{"formula": "Sr2ZrO4", "sg": "No. 138", "xc": "r2SCAN", "formation energy per atom [eV/atom]": -3.4}
{"formula": "LaScNb2Si2", "sg": "No. 46", "xc": "HSE06", "formation energy per atom [eV/atom]": -0.6}
{"formula": "K2SeO4", "sg": "No. 14", "experiment": "K2SeO4 (Pnma): formation enthalpy = -1110 kJ/mol, or -1.6435 eV/atom (298 K)", "xc": "r2SCAN+rVV10", "formation energy per atom [eV/atom]": -1.3}
{"formula": "InAl3N2As2", "sg": "Cmm2", "xc": "PBEsol", "formation energy per atom [eV/atom]": -0.5}
{"formula": "SrAuGa4", "sg": "Cmcm", "xc": "r2SCAN", "formation energy per atom [eV/atom]": -0.4}
{"formula": "Hf4AlC2", "sg": "No. 63", "xc": "r2SCAN", "formation energy per atom [eV/atom]": -0.7}
{"formula": "TiSn4S9Se", "sg": "Cm", "case": "sheet, 1 layer", "xc": "r2SCAN+rVV10", "formation energy per atom [eV/atom]": -0.7}
{"formula": "CoIr3", "sg": "No. 47", "xc": "r2SCAN", "formation energy per atom [eV/atom]": 0.0}
{"formula": "Sr6C", "sg": "No. 162", "xc": "r2SCAN", "formation energy per atom [eV/atom]": 0.1}
{"formula": "GeSb4S7", "sg": "No. 164", "xc": "HSE06", "remark": "doubtful: it includes the strain energy of another functional's geometry", "formation energy per atom [eV/atom]": -0.1}
{"formula": "Ga5AlAs4Sb2", "sg": "No. 156", "xc": "PET-OMAD-S (machine-learned potential)", "formation energy per atom [eV/atom]": -0.2}
{"formula": "Hg3AsS4Br", "sg": "No. 186", "xc": "HSE06", "formation energy per atom [eV/atom]": -0.3}